Computed values

crystal	space group	method	max. atomic spin moment m_s [μ_B]	experiment
Gd₃O₁₆V₄Y	C222, orthorhombic	PBE+U	6.840	-
CsI₃V	P6₃/mmc, hexagonal	LDA+U	2.711	ordered moment 1.6 μB (CsNiCl3 type, for V, extrapolated to 0 K)